DFT results

Al₂PAs [P3m1] by revPBE+D3(BJ) → unit cell volume 83.86 Å³, number of formula units Z 1
lead(II) titanate [P4mm] by LDA → cell volume 60.21 Å³, number of atoms in the cell 5
PbCaHf₂O₆ [Pmm2] by PBEsol → volume of the conventional unit cell (Z = 1) 138.3 Å³, volume per atom 13.83 Å³
VRhGa₂ [P4/mmm] by r²SCAN → unit cell volume 1134 Å³, number of atoms in the cell 80
TiSi2O6 [C2] by MACE-MPA-0 (machine-learned potential) → conventional cell volume 274.0 Å³, number of atoms in the cell 18
sodium ozonide [P2₁] by r²SCAN+rVV10 → volume of the unit cell (Z = 2) 100.6 Å³
WCo₂B₄ [Immm] by r²SCAN → cell volume V (Z = 2) 113.7 Å³
MgCdZnTe3 [P3m1] by SevenNet-0+D3(BJ) (machine-learned potential) → unit cell volume 191.1 Å³, number of formula units Z 1, volume per atom 31.86 Å³
Cs2PaI5Cl [I4mm] by r²SCAN+rVV10 → conventional cell volume (Z = 2) 804.4 Å³
TaWZr₂C₄ [P2/m] by optB88-vdW → unit-cell volume 94.65 Å³, number of atoms in the cell 8, volume per atom 11.83 Å³
Sc₂InN₃ [P-3m1] by PBEsol → unit cell volume (6 atoms) 69.92 Å³
Na₆NAs [P-6m2] by PET-OMat-S (machine-learned potential) → volume of the conventional unit cell 172.3 Å³, number of atoms in the cell 8
YSc2N3 [P-3m1] by CHGNet 0.3.0 (machine-learned potential) → volume of the conventional unit cell 75.95 Å³, number of formula units Z 1, volume per atom 12.66 Å³
TaGeP [P4/nmm] by r²SCAN → unit cell volume (Z = 2) 95.41 Å³, volume per atom 15.90 Å³
CaSnSeS [I-4m2] by PBEsol → cell volume V (Z = 4) 393.4 Å³
RbNaPb2P2 [P3m1] by PET-OMat-S (machine-learned potential) → unit cell volume 187.4 Å³, number of formula units Z 1, volume per atom 31.23 Å³
La₂Au₃Sb [Pmm2] by r²SCAN+rVV10 → volume of the conventional unit cell (Z = 1) 151.8 Å³
neodymium sulfoiodide [R-3m] by r²SCAN+rVV10 → volume of the unit cell (hexagonal axes) 607.3 Å³, number of formula units Z 6, volume per atom 33.74 Å³
ScPt₆Ga [P4/mmm] by r²SCAN → unit-cell volume 122.7 Å³, number of formula units Z 1
Ba₂Ta₃WO₁₂ [R-3m] by r²SCAN+U → unit cell volume (hexagonal axes, Z = 3) 844.0 Å³
dibasic lead sulfate (Pb₃O₂(SO₄)) [P2₁/m] by r²SCAN → volume of the conventional unit cell 331.8 Å³, number of atoms in the cell 20, volume per atom 16.59 Å³
Rb₁₆W₇O₂₉ [P1] by r²SCAN → volume of the unit cell 1139 Å³, number of formula units Z 1
GeSi₄C₅ [Cm] by PET-MAD-S 1.6 (machine-learned potential) → volume of the conventional unit cell 213.1 Å³, number of formula units Z 2, volume per atom 10.65 Å³
TlS₃Br [P-1] by r²SCAN+rVV10 → unit cell volume 284.9 Å³, number of formula units Z 2, volume per atom 28.49 Å³
ScTa₃BeC₄ [P3m1] by r²SCAN → unit-cell volume (9 atoms) 96.84 Å³
Hf₃SiO₈ [Immm] by PBEsol → conventional cell volume (24 atoms) 270.3 Å³
PdAg₄Sn [C2/m] by BEEF-vdW → unit-cell volume (Z = 2) 226.4 Å³, volume per atom 18.86 Å³
Zr3RhGa5 [P-62m] by r²SCAN → unit-cell volume (Z = 1) 154.7 Å³
Pb [Im-3m] by WC → unit cell volume (2 atoms) 59.79 Å³
InGaAl₂O₆ [R3] by r²SCAN → unit-cell volume (hexagonal axes, 30 atoms) 293.0 Å³
MoAl₂ [P6₄22] by HSE06 → conventional cell volume 136.1 Å³, number of atoms in the cell 9
SrNi₂Ge [R-3m] by r²SCAN → unit-cell volume (hexagonal axes, Z = 3) 228.6 Å³